We ran r²SCAN on CoNi₃As₄ (#51) and found that its total spin moment per formula unit is 0.00 μB.